At the r²SCAN+U level, Ba$_2$Ni$_7$F$_{18}$ (#2) (T = 300 K) shows an upper cut-off frequency enclosing 50% of the integrated spectral thermal conductivity κ(ω) for 100 nm grains of 56 cm^-1 and an upper cut-off frequency enclosing 90% of the integrated spectral thermal conductivity κ(ω) for 100 nm grains of 202 cm^-1. According to r2SCAN meta-GGA, Mg$_2$ZnSb$_2$ (#72) (T = 300 K) has an upper cut-off frequency enclosing 50% of the integrated spectral thermal conductivity κ(ω) for 100 nm grains of 43 cm^-1 and an upper cut-off frequency enclosing 90% of the integrated spectral thermal conductivity κ(ω) for 100 nm grains of 101 cm^-1. At the r2SCAN meta-GGA level, Ir$_3$Si$_4$ (#62) (T = 300 K) shows an upper cut-off frequency enclosing 50% of the integrated spectral thermal conductivity κ(ω) for 100 nm grains of 79 cm^-1 and an upper cut-off frequency enclosing 90% of the integrated spectral thermal conductivity κ(ω) for 100 nm grains of 150 cm^-1. At the r2SCAN meta-GGA level, LiSr4Si4N8F (P4nc) (at 300 K) shows an upper cut-off frequency enclosing 50% of the integrated spectral thermal conductivity κ(ω) for 100 nm grains of 82 cm^-1 and an upper cut-off frequency enclosing 90% of the integrated spectral thermal conductivity κ(ω) for 100 nm grains of 413 cm^-1. According to r2SCAN meta-GGA, Ba$_2$Mg$_2$CuP$_3$ (#194) (T = 600 K) has an upper cut-off frequency enclosing 50% of the integrated spectral thermal conductivity κ(ω) for 100 nm grains of 84 cm^-1 and an upper cut-off frequency enclosing 90% of the integrated spectral thermal conductivity κ(ω) for 100 nm grains of 213 cm^-1. At the r2SCAN meta-GGA level, Rb2LiAsO4 (Cmc21) (at 300 K) shows an upper cut-off frequency enclosing 50% of the integrated spectral thermal conductivity κ(ω) for 100 nm grains of 45 cm^-1 and an upper cut-off frequency enclosing 90% of the integrated spectral thermal conductivity κ(ω) for 100 nm grains of 160 cm^-1. At the r²SCAN+U level, Na3Co2SbO6 (C2/m) (at 600 K) shows an upper cut-off frequency enclosing 50% of the integrated spectral thermal conductivity κ(ω) for 100 nm grains of 97 cm^-1 and an upper cut-off frequency enclosing 90% of the integrated spectral thermal conductivity κ(ω) for 100 nm grains of 236 cm^-1. At the r²SCAN+rVV10 level, CoNb$_2$S$_6$ (#2) (T = 600 K) shows an upper cut-off frequency enclosing 50% of the integrated spectral thermal conductivity κ(ω) for 100 nm grains of 85 cm^-1 and an upper cut-off frequency enclosing 90% of the integrated spectral thermal conductivity κ(ω) for 100 nm grains of 204 cm^-1. At the r²SCAN+U level, CrSnVO6 (P42nm) (at 600 K) shows an upper cut-off frequency enclosing 50% of the integrated spectral thermal conductivity κ(ω) for 100 nm grains of 105 cm^-1 and an upper cut-off frequency enclosing 90% of the integrated spectral thermal conductivity κ(ω) for 100 nm grains of 299 cm^-1. According to r2SCAN meta-GGA, BaP3 (C2/m) (at 600 K) has an upper cut-off frequency enclosing 50% of the integrated spectral thermal conductivity κ(ω) for 100 nm grains of 52 cm^-1 and an upper cut-off frequency enclosing 90% of the integrated spectral thermal conductivity κ(ω) for 100 nm grains of 104 cm^-1. At the r²SCAN+rVV10 level, Ba$_2$ZnAs$_2$ (#36) (T = 600 K) shows an upper cut-off frequency enclosing 50% of the integrated spectral thermal conductivity κ(ω) for 100 nm grains of 42 cm^-1 and an upper cut-off frequency enclosing 90% of the integrated spectral thermal conductivity κ(ω) for 100 nm grains of 110 cm^-1. According to r2SCAN meta-GGA, MgPtO$_3$ (#161) (T = 300 K) has an upper cut-off frequency enclosing 50% of the integrated spectral thermal conductivity κ(ω) for 100 nm grains of 113 cm^-1 and an upper cut-off frequency enclosing 90% of the integrated spectral thermal conductivity κ(ω) for 100 nm grains of 265 cm^-1. According to r2SCAN meta-GGA, TlCoUS$_3$ (#63) (T = 300 K) has an upper cut-off frequency enclosing 50% of the integrated spectral thermal conductivity κ(ω) for 100 nm grains of 71 cm^-1 and an upper cut-off frequency enclosing 90% of the integrated spectral thermal conductivity κ(ω) for 100 nm grains of 118 cm^-1. At the r²SCAN+U level, SrV$_2$O$_5$ (#59) (T = 300 K) shows an upper cut-off frequency enclosing 50% of the integrated spectral thermal conductivity κ(ω) for 100 nm grains of 90 cm^-1 and an upper cut-off frequency enclosing 90% of the integrated spectral thermal conductivity κ(ω) for 100 nm grains of 398 cm^-1. According to r²SCAN+rVV10, ordered MoTe$_{1.5}$Se$_{0.5}$ (#187) (T = 300 K) has an upper cut-off frequency enclosing 50% of the integrated spectral thermal conductivity κ(ω) for 100 nm grains of 70 cm^-1 and an upper cut-off frequency enclosing 90% of the integrated spectral thermal conductivity κ(ω) for 100 nm grains of 119 cm^-1. At the r2SCAN meta-GGA level, HoAsS (#62) (T = 600 K) shows an upper cut-off frequency enclosing 50% of the integrated spectral thermal conductivity κ(ω) for 100 nm grains of 92 cm^-1 and an upper cut-off frequency enclosing 90% of the integrated spectral thermal conductivity κ(ω) for 100 nm grains of 187 cm^-1. According to r2SCAN meta-GGA, BaIn$_2$F$_8$ (#12) (T = 300 K) has an upper cut-off frequency enclosing 50% of the integrated spectral thermal conductivity κ(ω) for 100 nm grains of 74 cm^-1 and an upper cut-off frequency enclosing 90% of the integrated spectral thermal conductivity κ(ω) for 100 nm grains of 222 cm^-1. At the r²SCAN+rVV10 level, AgZnInTe$_3$ (#8) (T = 300 K) shows an upper cut-off frequency enclosing 50% of the integrated spectral thermal conductivity κ(ω) for 100 nm grains of 37 cm^-1 and an upper cut-off frequency enclosing 90% of the integrated spectral thermal conductivity κ(ω) for 100 nm grains of 79 cm^-1. According to r2SCAN meta-GGA, LaTaN$_3$ (#8) (T = 300 K) has an upper cut-off frequency enclosing 50% of the integrated spectral thermal conductivity κ(ω) for 100 nm grains of 79 cm^-1 and an upper cut-off frequency enclosing 90% of the integrated spectral thermal conductivity κ(ω) for 100 nm grains of 319 cm^-1. At the r2SCAN meta-GGA level, La₂ScVS₆ (P2₁/c) (300 K) shows an upper cut-off frequency enclosing 50% of the integrated spectral thermal conductivity κ(ω) for 100 nm grains of 57 cm^-1 and an upper cut-off frequency enclosing 90% of the integrated spectral thermal conductivity κ(ω) for 100 nm grains of 225 cm^-1. At the r2SCAN meta-GGA level, La3BeCrS7 (P63) (at 300 K) shows an upper cut-off frequency enclosing 50% of the integrated spectral thermal conductivity κ(ω) for 100 nm grains of 47 cm^-1 and an upper cut-off frequency enclosing 90% of the integrated spectral thermal conductivity κ(ω) for 100 nm grains of 171 cm^-1. According to r2SCAN meta-GGA, Al2S3 (Cc) (at 600 K) has an upper cut-off frequency enclosing 50% of the integrated spectral thermal conductivity κ(ω) for 100 nm grains of 73 cm^-1 and an upper cut-off frequency enclosing 90% of the integrated spectral thermal conductivity κ(ω) for 100 nm grains of 177 cm^-1. According to r²SCAN+rVV10, Sr3Ge2P4 (P21/c) (at 300 K) has an upper cut-off frequency enclosing 50% of the integrated spectral thermal conductivity κ(ω) for 100 nm grains of 57 cm^-1 and an upper cut-off frequency enclosing 90% of the integrated spectral thermal conductivity κ(ω) for 100 nm grains of 102 cm^-1. At the r2SCAN meta-GGA level, Sr$_3$Si$_2$B$_6$O$_{16}$ (#2) (T = 300 K) shows an upper cut-off frequency enclosing 50% of the integrated spectral thermal conductivity κ(ω) for 100 nm grains of 82 cm^-1 and an upper cut-off frequency enclosing 90% of the integrated spectral thermal conductivity κ(ω) for 100 nm grains of 356 cm^-1.